With r2SCAN meta-GGA, we obtain for Sr3EuMg4Bi8 (space group Amm2) a magnetic moment of 0.43 μB per atom. Calculations on TiPd3Zn2 (space group P4/mmm) with r2SCAN meta-GGA yield a shear modulus of 61.9 GPa, a Young's modulus of 165 GPa, a Poisson ratio of 0.33, a density of 9.55 g/cm³, a hydrostatic bulk modulus of 164 GPa and a universal anisotropy index of 0.91. Calculations on Nb6NiV (space group No. 139) with r2SCAN meta-GGA yield a volume of 16.6 Å³ per atom. With r²SCAN with HSE06 band edges, we obtain for interstitial Co in CoSbS3 (space group Pnma) (remark: further charges may be stable) a zero phonon line (electron capture at charge +2) of 0.73 eV, a relaxation energy (electron capture at charge +2) of 0.14 eV, a mean phonon energy (electron capture at charge +2) of 28 meV, a classical barrier to nonradiative capture (electron capture at charge +2) of 0.65 eV, an emission peak if radiative (electron capture at charge +2) of 0.59 eV and an emission width at 300 K (electron capture at charge +2) of 0.21 eV. Calculations on Sb16Te3 (space group No. 166) with r²SCAN+rVV10 yield a magnetic moment of 0.00 μB per atom. Calculations on Ba2CaCuF14Ni2 (space group No. 9) with r²SCAN+U shifted to the HSE06 gap yield a theoretical onset above band gap of 0.07 eV, an onset of direct absorption at 10 per μm of 1.31 eV, a direct absorption at 589 nm of 6.8 per μm and an efficiency of an ideal solar cell 0.5 μm thick by direct absorption of 26.6 %. With r²SCAN+rVV10, we obtain for CsRbSe4W (space group No. 11) a volume of 34.6 Å³ per atom. With r2SCAN meta-GGA, we obtain for F6IrMg (space group No. 148) a formation energy of -2.48 eV per atom.